DFT results

## WPt5 (P4/mmm), at 16 GPa
r2SCAN meta-GGA results
calculated energy gap: 0.00 eV

## Y2Pd4InSn3 (P-4m2, No. 115)
r2SCAN meta-GGA results
interband contribution to ε2 at 3 eV: 9.2
interband contribution to ε2 at 5 eV: 6.2

## Pd7Ge2Te (I4/mmm, No. 139)
r2SCAN meta-GGA results
volume-normalized absorption cross section of a small nanosphere in water (400–700 nm): 19 μm²/μm³
volume-normalized absorption cross section of a small nanosphere in water (700–1350 nm): 6.0 μm²/μm³

## LiTlZrF6 (P312, No. 149), biaxial ε∥ = +3%, (0001) plane
AM05 results
calculated energy gap: 5.56 eV

## melt-quenched amorphous Te0.38Se0.29Si0.21Ge0.12
r2SCAN+rVV10 results
remark: a learned potential made the glass; its conductivities tend to be high
Cahill–Pohl κ_min at 300 K: 0.24 W/m-K
Cahill minimum lattice thermal conductivity κ_min at high temperature: 0.25 W/m-K
longitudinal sound velocity vl: 2.21 km/s
transverse sound velocity: 1.19 km/s

## Na3Ni2SnO6 (P-1, No. 2)
r2SCAN+U shifted to the HSE06 gap results
refractive index extrapolated to infinite wavelength: 2.09
optical dielectric constant: 4.35
index of refraction at 589 nm: 2.82
long-wavelength birefringence: 0.491
optical anisotropy Δn (589 nm): 1.701
E_onset (direct absorption, α = 1/μm): 2.11 eV

## BaTa2O6 (P-31m, No. 162), K-for-Ba substitution (K_Ba), at the chemical potential limit most favorable to the defect
r2SCAN with HSE06 band edges results
defect formation energy of the +1 charge state for EF at the valence band edge: 1.96 eV
defect formation energy of the 0 charge state for EF at the valence band edge: 2.06 eV
defect formation energy of the -1 charge state for EF at the valence band edge: 3.11 eV

## Sc3GaO6 (R-3, No. 148), O vacancy (V_O), Wyckoff position 18f (0.03, 0.21, 0.4), at the chemical potential limit most favorable to the defect
r2SCAN with HSE06 band edges results
remark: further charges may be stable
defect formation enthalpy with the Fermi energy at midgap: 2.10 eV